First-principles data

Formula, Space group, System, Theory, Adsorption energy of F by r2SCAN [eV]
tetragonal AuFe2, I4/mmm, (001)-oriented surface, DFT (r2SCAN), 0.47